Computed values

Q: What does DFT (PBEsol) give for CsMgAuSe2 (P2/c) (remark: doubtful: it relaxed to a cell whose proportions differ from the given one's by over 8%)?
A: The polycrystalline shear wave velocity is 1.296 km/s and the θD from elastic constants is 140.6 K.

Q: What does DFT (PBEsol) give for ZnGa2Se2Te2 (P1)?
A: The polycrystalline shear wave velocity is 2.044 km/s and the θD from elastic constants is 226.3 K.

Q: What does PET-MAD-S 1.6 (machine-learned potential) give for Sc6Bi2SbS3 (C2/m)?
A: The polycrystalline shear wave velocity is 2.881 km/s and the θD from elastic constants is 341.9 K.

Task: estimate the PET-OMAD-S (machine-learned potential) result for Li2YSbTeSe3 (Pm).
Answer: polycrystalline shear wave velocity 2.011 km/s and θD from elastic constants 232.1 K

Task: estimate the MACE-MPA-0 (machine-learned potential) result for Ni5PtCu4Ga2 (C2/m).
Answer: polycrystalline shear wave velocity 2.532 km/s and θD from elastic constants 367.4 K

Task: estimate the PET-OMat-S (machine-learned potential) result for Zn4TeSSe2 (P1).
Answer: polycrystalline shear wave velocity 2.269 km/s and θD from elastic constants 260.8 K

Q: What does PET-OMAD-S+D3(BJ) (machine-learned potential) give for Ag4TeSe (P2_1) (remark: doubtful: it relaxed to a cell whose proportions differ from the given one's by over 8%)?
A: The polycrystalline shear wave velocity is 1.417 km/s and the θD from elastic constants is 178.0 K.